First-principles data

Compound, Space group, Case, Functional, Calculated bandgap energy [eV]
rhombohedral ZnSiN2, No. 160, "+2.25% shear, axes [1-100] and [0001]", MS1, 0.97